First-principles data

DFT (PBEsol) gives NaIO3 (Pm-3m) a unit cell volume (5 atoms) of 69.65 Å³.

TM predicts that the Co-Ru compound CoRu7 (Fm-3m) has a unit cell volume (Z = 4) of 422.2 Å³.